Simulation summary

At the HISS level, TaW5 (Cmmm) (-2.4% uniaxial strain along [001]) shows a density of states within about 0.2 eV of the Fermi level of 0.215 states/eV per atom, an energy relative to the unstrained cell of 11.88 meV/atom and a uniaxial stress, positive in tension of -10.13 GPa. According to rev-vdW-DF2, GaBiS (C2/m) has a density of states within about 0.2 eV of the Fermi level of 0.045 states/eV per atom. According to AM05, RuNi2Cu5 (C2/m) (remark: doubtful: the smearing may have much effect on the result) has a density of states within about 0.2 eV of the Fermi level of 1.139 states/eV per atom, a spin polarisation near the Fermi level of -11.66 % and a largest spin moment on one atom of 0.379 μB. At the AM05 level, Ag2Au6BiSb (C2) shows a density of states within about 0.2 eV of the Fermi level of 0.363 states/eV per atom. At the DFT-r2SCAN level, Mg4RhPd2Ag (R-3m) (+1% biaxial strain in the (0001) plane) shows a density of states within about 0.2 eV of the Fermi level of 0.405 states/eV per atom, an energy relative to the unstrained cell of 2.009 meV/atom and a mean in-plane stress, positive in tension of 2.043 GPa. According to BLYP, RuPt2NiAl4 (Cmmm) has a density of states within about 0.2 eV of the Fermi level of 0.347 states/eV per atom. At the DFT-PBEsol level, Bi (I4/mmm) shows a density of states within about 0.2 eV of the Fermi level of 0.705 states/eV per atom, a mean Fermi velocity of 12.83 10⁵ m/s, an elastic constant C11 of 93.14 GPa, an elastic constant C12 of 32.44 GPa, an elastic constant C13 of 56.30 GPa and an elastic constant C33 of 58.00 GPa. At the DFT-HSE06 level, InSn3(100) surface (I4/mmm) (4.7 Å film) (remark: doubtful) shows a density of states within about 0.2 eV of the Fermi level of 0.377 states/eV per atom.